PrPt3B (P4mm) | r2SCAN | √⟨u²⟩ per Cartesian component for Pr at 298 K: 0.078 angstrom | √⟨u²⟩ per Cartesian component for Pt at 298 K: 0.070 angstrom | √⟨u²⟩ per Cartesian component for B at 298 K: 0.085 angstrom
Rb3SmP2S8 (P21) | r2SCAN and r2SCAN+rVV10 | static k value: 7.8
Y3PtO (Cmcm) | r2SCAN | energy width ΔE of the hyperbolic window: 0.00 eV | interband ε_2 averaged over 800–2500 nm: 26
YNi2Al3 (P6/mmm), dilute Sn impurity | r2SCAN (remark: it replaces Al; with a chemical potential of -0.92 eV for the replaced atom) | dissolution energy from the elemental solute: -0.32 eV
Y(CN2)F (P21/m), V_{F} center | r2SCAN with HSE06 band edges | PL FWHM (300 K, hole capture, initial charge 0): 0.66 eV
WTiSiN (Pmm2) | PBEsol | resistivity ρ at 300 K: 27.6 micro-ohm cm
C16H12N2O2 (P21/c) | r2SCAN+rVV10 | electron DOS effective mass: 7.3 m_0 | effective conduction band density of states (300 K): 5e+20 cm^-3 | CB1–CB2 separation: 0.00 eV | effective hole mass: 3.8 m_0 | hole DOS effective mass: 3.6 m_0 | effective density of states in the valence band at 300 K: 1.7e+20 cm^-3
Mg2VNi9 (P4/mmm) | r2SCAN | log-log slope of magnetic moment versus volume: 1.13 | bulk modulus under hydrostatic loading: 173 GPa